Formula, Space group, Case, Theory, Remark, Result
La2Ni8As, Amm2, -, r²SCAN, -, energy above the convex hull 83 meV atom⁻¹; cohesion energy 4.74 eV atom⁻¹; density of states at the Fermi level 0.68 per eV per atom; band value of the electronic specific heat coefficient 17.5 mJ/(mol K²); theoretical density 8.33 g/cm^3
MgCoIn2, #44, -, r²SCAN, -, energy above the convex hull 130 meV atom⁻¹; cohesion energy 2.76 eV atom⁻¹; density of states at the Fermi level 0.46 per eV per atom; band value of the electronic specific heat coefficient 4.32 mJ/(mol K²); theoretical density 6.35 g/cm^3
Sr2RuGa, #160, -, PBEsol+DMFT, -, linear specific heat coefficient γ 10.744 mJ/(mol K²)
glassy Hf0.67Si0.14Ba0.13Al0.06O1.84, -, -, r²SCAN+rVV10, a learned potential made the glass, S_vib(300 K) 2.45 k_B per atom; E_ZPE 71.4 meV atom⁻¹
RuRh, #59, -, PBEsol+DMFT, -, linear specific heat coefficient γ 5.920 mJ/(mol K²)
BaPd4Al8, #139, -, r²SCAN, -, energy above the convex hull 87 meV atom⁻¹; cohesion energy 4.24 eV atom⁻¹; density of states at the Fermi level 0.25 per eV per atom; band value of the electronic specific heat coefficient 7.8 mJ/(mol K²); theoretical density 5.86 g/cm^3
Mg3AgAu2, P-3m1, -, r²SCAN, -, energy above the convex hull 0.0 meV atom⁻¹; cohesion energy 2.97 eV atom⁻¹; density of states at the Fermi level 0.26 per eV per atom; band value of the electronic specific heat coefficient 3.72 mJ/(mol K²); theoretical density 9.02 g/cm^3; E_form (SOC) -0.501 eV atom⁻¹
Pb3TiO5, P21, -, r²SCAN, -, vibrational entropy S_vib at T = 50 K 46.8 J/(mol K); vibrational entropy S_vib at T = 100 K 107.1 J/(mol K); vibrational entropy S_vib at T = 200 K 201.6 J/(mol K); vibrational entropy S_vib at T = 298 K 271.8 J/(mol K); vibrational entropy S_vib at T = 600 K 413.1 J/(mol K); vibrational entropy S_vib at T = 1000 K 523.8 J/(mol K)
Mg2PtSi, #194, -, r²SCAN, -, "C_V,m at 50 K 21.2 J/(mol K); C_V,m at 100 K 50.8 J/(mol K); C_V,m at 200 K 80.0 J/(mol K); C_V,m at 298 K 90.0 J/(mol K); C_V,m at 600 K 97.2 J/(mol K); C_V,m at 1000 K 98.8 J/(mol K)"
PuPd2Si2, #139, -, r²SCAN, -, energy above the convex hull 0.0 meV atom⁻¹; cohesion energy 4.99 eV atom⁻¹; density of states at the Fermi level 0.85 per eV per atom; band value of the electronic specific heat coefficient 10.00 mJ/(mol K²); theoretical density 9.87 g/cm^3; E_form (SOC) -0.831 eV atom⁻¹
melt-quenched amorphous Co28Fe58Zr14, -, -, r²SCAN, a learned potential made the glass; some cells are partly ordered, S_vib(300 K) 3.68 k_B per atom; E_ZPE 35.0 meV atom⁻¹
MgHf3N4, #166, -, "r²SCAN, quasi-harmonic to first order, at constant pressure, with the electrons' part, if any", -, heat capacity at constant pressure at 300 K (r2SCAN) 160.8 J/(mol K)
Ca4Pd3Ag, #25, -, r²SCAN, -, energy above the convex hull 6 meV atom⁻¹; cohesion energy 3.53 eV atom⁻¹; density of states at the Fermi level 0.34 per eV per atom; band value of the electronic specific heat coefficient 6.32 mJ/(mol K²); theoretical density 5.07 g/cm^3
BaS9, P1, element: Ba, "r²SCAN, harmonic", -, "upper-to-lower edge frequency ratio of the lowest phonon band gap (r2SCAN, 1 if no gap) 1.05; E_ZPE (r2SCAN) 38.8 meV atom⁻¹; r2SCAN vibrational entropy at 298 K 355 J/(mol K); barium phonon band centre ω_av (r2SCAN) 76 cm⁻¹; mean force constant of Ba (r2SCAN) 63 N/m"
A15 V3Co, -, -, PBEsol+DMFT, -, linear specific heat coefficient γ 8.356 mJ/(mol K²)
Sr2Mg3GaSn4, #115, -, r²SCAN, -, energy above the convex hull 71 meV atom⁻¹; cohesion energy 2.88 eV atom⁻¹; density of states at the Fermi level 0.21 per eV per atom; band value of the electronic specific heat coefficient 4.9 mJ/(mol K²); theoretical density 4.76 g/cm^3; E_form (SOC) -0.417 eV atom⁻¹
TlNiOs2O8, #147, -, r²SCAN+U, -, energy above the convex hull 130 meV atom⁻¹; density of states at the Fermi level 0.59 per eV per atom; band value of the electronic specific heat coefficient 16.7 mJ/(mol K²); theoretical density 6.88 g/cm^3; E_form (SOC) -1.045 eV atom⁻¹
Ca2Ni6SiP, #166, -, r²SCAN, -, energy above the convex hull 90 meV atom⁻¹; cohesion energy 4.47 eV atom⁻¹; density of states at the Fermi level 0.46 per eV per atom; band value of the electronic specific heat coefficient 10.8 mJ/(mol K²); theoretical density 5.35 g/cm^3
ZrTi3Bi2, #12, -, r²SCAN, -, energy above the convex hull 103 meV atom⁻¹; cohesion energy 4.26 eV atom⁻¹; density of states at the Fermi level 0.50 per eV per atom; band value of the electronic specific heat coefficient 7.14 mJ/(mol K²); theoretical density 7.65 g/cm^3; E_form (SOC) -0.179 eV atom⁻¹
LiMgVO4, #63, -, r²SCAN, -, "C_V,m at 50 K 9.8 J/(mol K); C_V,m at 100 K 42.7 J/(mol K); C_V,m at 200 K 96.6 J/(mol K); C_V,m at 298 K 125.3 J/(mol K); C_V,m at 600 K 158.2 J/(mol K); C_V,m at 1000 K 168.0 J/(mol K)"
NiPtSn8, C222, -, PBEsol+DMFT, -, linear specific heat coefficient γ 8.42 mJ/(mol K²)
MgOs3B4, Cmcm, -, r²SCAN, -, energy above the convex hull 0.0 meV atom⁻¹; cohesion energy 6.61 eV atom⁻¹; density of states at the Fermi level 0.29 per eV per atom; band value of the electronic specific heat coefficient 5.36 mJ/(mol K²); theoretical density 12.61 g/cm^3; E_form (SOC) -0.241 eV atom⁻¹
SrRu2BGe2, #123, -, PBEsol+DMFT, -, linear specific heat coefficient γ 5.934 mJ/(mol K²)
Ca4Pt3Au, Pmm2, -, r²SCAN, -, energy above the convex hull 10 meV atom⁻¹; cohesion energy 4.54 eV atom⁻¹; density of states at the Fermi level 0.27 per eV per atom; band value of the electronic specific heat coefficient 5.04 mJ/(mol K²); theoretical density 8.39 g/cm^3; E_form (SOC) -0.895 eV atom⁻¹
Si2BP, #122, -, "a learned potential, harmonic, at constant volume, without any electrons' part, on a structure that the potential relaxed and DFT didn't", -, "constant-volume heat capacity C_V at 298 K (MLIP, harmonic approximation) 69.2 J/(mol K)"
Mg2HfZrN4, #10, -, r²SCAN, -, vibrational entropy S_vib at T = 50 K 5.6 J/(mol K); vibrational entropy S_vib at T = 100 K 28.0 J/(mol K); vibrational entropy S_vib at T = 200 K 85.6 J/(mol K); vibrational entropy S_vib at T = 298 K 140.0 J/(mol K); vibrational entropy S_vib at T = 600 K 259.2 J/(mol K); vibrational entropy S_vib at T = 1000 K 356.8 J/(mol K)
Na2CdCl4, #55, -, r²SCAN, -, vibrational entropy S_vib at T = 50 K 34.3 J/(mol K); vibrational entropy S_vib at T = 100 K 100.1 J/(mol K); vibrational entropy S_vib at T = 200 K 200.2 J/(mol K); vibrational entropy S_vib at T = 298 K 265.3 J/(mol K); vibrational entropy S_vib at T = 600 K 385.0 J/(mol K); vibrational entropy S_vib at T = 1000 K 473.2 J/(mol K)
Pd2CuAu, #160, -, r²SCAN, -, energy above the convex hull 56 meV atom⁻¹; cohesion energy 3.94 eV atom⁻¹; density of states at the Fermi level 0.53 per eV per atom; band value of the electronic specific heat coefficient 5.00 mJ/(mol K²); theoretical density 13.22 g/cm^3; E_form (SOC) -0.066 eV atom⁻¹
Na3IrO4, #65, -, r²SCAN, -, "C_V,m at 50 K 21.6 J/(mol K); C_V,m at 100 K 63.2 J/(mol K); C_V,m at 200 K 127.2 J/(mol K); C_V,m at 298 K 158.4 J/(mol K); C_V,m at 600 K 187.2 J/(mol K); C_V,m at 1000 K 195.2 J/(mol K)"
TiNi, R-3m, -, PBEsol+DMFT, -, linear specific heat coefficient γ 5.326 mJ/(mol K²)
Zr3CoZn2, #123, -, PBEsol+DMFT, not the ground state, linear specific heat coefficient γ 10.746 mJ/(mol K²)
LaCo4Zn8, #139, -, r²SCAN, -, energy above the convex hull 65 meV atom⁻¹; cohesion energy 2.81 eV atom⁻¹; density of states at the Fermi level 0.48 per eV per atom; band value of the electronic specific heat coefficient 14.8 mJ/(mol K²); theoretical density 7.90 g/cm^3